{"formula": "TaTiCN", "sg": "R3m", "xc": "SevenNet-0 (machine-learned potential)", "unit cell volume (hexagonal axes) [Å³]": 126.3, "number of atoms in the cell": 12}
{"formula": "bismuth tellurochloride", "sg": "P63mc", "xc": "PET-MAD-S 1.6+D3(BJ) (machine-learned potential)", "unit cell volume (Z = 2) [Å³]": 196.9}
{"formula": "CH6BeCl3P", "sg": "Pc", "xc": "r2SCAN+rVV10", "unit cell volume (48 atoms) [Å³]": 659.5}
{"formula": "ZrMoN2", "sg": "Pnma", "xc": "HSE06", "unit cell volume (16 atoms) [Å³]": 173.1}
{"formula": "FeGaO4", "sg": "I41md", "xc": "r2SCAN", "unit cell volume [Å³]": 227.3, "number of atoms in the cell": 24}
{"formula": "TiFeIrIn", "sg": "F-43m", "xc": "r2SCAN", "unit cell volume (Z = 4) [Å³]": 235.9, "volume per atom [Å³]": 14.75}
{"formula": "CaScPt2Zn", "sg": "I-4m2", "xc": "r2SCAN+SOC", "unit cell volume [Å³]": 200.5, "number of atoms in the cell": 10, "volume per atom [Å³]": 20.05}
{"formula": "MnFe4Ga3", "sg": "I4/mmm", "xc": "r2SCAN", "unit cell volume (16 atoms) [Å³]": 206.4}